Simulation summary

- sulvanite Cu3VS4 in P-43m: PBE0 (remark: the highest of several) LO phonon at Γ 477 cm⁻¹